Crystal; Symmetry; Theory; Average Bader charge of Eu [e]; Average Bader charge of Gd [e]; Average Bader charge of P [e]; Average Bader charge of O [e]
Eu3Gd(PO4)4; Cm; DFT (r2SCAN); 2.22; 2.29; 3.88; -1.53